Simulation summary

crystal	symmetry	theory	shortest Sc–Al bond length [Å]	nearest-neighbour Sc–Sc distance [Å]	shortest Sc–Hf bond length [Å]
Sc14HfAl	Amm2	r2SCAN	2.93	3.11	3.13